Formula, Space group, Method, Result
Fe2OS2Sr, "Pmmn, orthorhombic", Boltzmann equation in r2SCAN, "share of the lattice thermal conductivity that is tunnelling between modes at 300 K by the Boltzmann equation in r2SCAN 3.27 %; mean width of the phonons, as a share of their frequency, in r2SCAN at 300 K 2.0 %"
chalcopyrite BeSiAs2, I-42d, Boltzmann equation in r2SCAN, "share of the lattice thermal conductivity that is tunnelling between modes at 300 K by the Boltzmann equation in r2SCAN 0.37 %; ratio of the best direction's lattice thermal conductivity to the worst's at 300 K by the Boltzmann equation in r2SCAN 1.01; lattice thermal conductivity in its worst direction at 300 K by the Boltzmann equation in r2SCAN 123.45 W/(m K); mean width of the phonons, as a share of their frequency, at 300 K by the Boltzmann equation in r2SCAN 0.21 %; mean lattice thermal conductivity at 300 K by the Boltzmann equation in r2SCAN 123.88 W/(m K); mean lattice thermal conductivity in r2SCAN at 300 K in grains of 50 nm 18.1 W/(m K)"